Calculated properties

1. SrAgAl4Si2 (R-3m): r2SCAN meta-GGA total spin moment per formula unit 0.00 μB